Calculated properties

compound & space group & theory & result \\
\hline
rhombohedral KInCl$_3$ & #146 & MACE-MPA-0 (machine-learned potential) & unit cell volume (hexagonal axes, Z = 6) 1009 Å³; volume per atom 33.64 Å³ \\
cubic antiperovskite Ca$_3$BiN & - & PBEsol & cell volume V (Z = 1) 114.0 Å³ \\
La2Co2SnSi & P4mm & N12 & volume of the conventional unit cell 124.6 Å³; number of atoms in the cell 6; volume per atom 20.76 Å³ \\
tetragonal Ba$_2$MgAl$_4$Si & #99 & PBE & cell volume 410.7 Å³; number of atoms in the cell 16 \\
rhombohedral In$_4$PAs$_2$Sb & #160 & MS0 & volume of the conventional unit cell (hexagonal axes) 706.2 Å³; number of formula units Z 3 \\
Sr2Y2Se5 & Pnma & r²SCAN & conventional cell volume (36 atoms) 1036 Å³; volume per atom 28.77 Å³ \\
orthorhombic CuZn$_3$InS$_5$ & #20 & r2SCANh & unit cell volume (40 atoms) 808.4 Å³; volume per atom 20.21 Å³ \\
tetragonal Sc$_2$TiN$_3$ & #139 & r²SCAN & cell volume V 127.9 Å³; number of formula units Z 2 \\
RbTlIn2Cl4 & P2/m & r2SCAN+rVV10 & conventional cell volume 261.0 Å³; number of atoms in the cell 8 \\
tetragonal Hf$_4$P$_5$ & #87 & TPSS & unit cell volume 348.6 Å³; number of formula units Z 2; volume per atom 19.36 Å³ \\
cubic SrSnO$_3$ & - & PBE & cell volume V (Z = 1) 69.53 Å³ \\
tetragonal Ba$_2$SnBi$_2$ & #127 & r²SCAN & unit cell volume (10 atoms) 383.2 Å³ \\
tetragonal RhPtCu$_2$ & #123 & PET-OMat-S (machine-learned potential) & volume of the unit cell 53.70 Å³; number of formula units Z 1; volume per atom 13.42 Å³ \\
monoclinic In$_3$Ag$_5$O$_4$ & #12 & PET-OMat-S (machine-learned potential) & unit cell volume (24 atoms) 480.3 Å³ \\
orthorhombic Mn$_3$FeN & #65 & r²SCAN & unit-cell volume 241.6 Å³; number of formula units Z 4; volume per atom 12.08 Å³ \\
tetragonal CrMn$_2$GaN & #123 & PET-OMat-S (machine-learned potential) & unit cell volume (10 atoms) 109.9 Å³ \\
hexagonal ScRh$_3$B$_2$ & #191 & SOGGA & unit-cell volume (Z = 1) 73.71 Å³ \\
rhombohedral ZrTeHI & #160 & rVV10 & unit cell volume (hexagonal axes, 12 atoms) 282.2 Å³ \\
epsilon1-Cu$_3$Ge & #59 & r²SCAN & volume of the unit cell 99.05 Å³; number of formula units Z 2 \\
triclinic C$_8$H$_8$O$_2$Te$_2$ & #2 & HSE06+D3(BJ) & volume of the conventional unit cell (20 atoms) 233.9 Å³ \\
trigonal Nb$_4$VMo & #164 & PBEsol & cell volume 98.17 Å³; number of atoms in the cell 6; volume per atom 16.36 Å³ \\
hexagonal KBaMo$_6$Se$_6$ & #174 & PET-OMAD-S (machine-learned potential) & unit cell volume (14 atoms) 308.3 Å³; volume per atom 22.02 Å³ \\
NiWO4 & P2/c & vdW-DF2 & conventional cell volume (12 atoms) 138.0 Å³ \\
orthorhombic Hf$_4$Sn$_2$Bi$_3$Sb$_3$ & #42 & PBEsol & volume of the conventional unit cell 1166 Å³; number of formula units Z 4 \\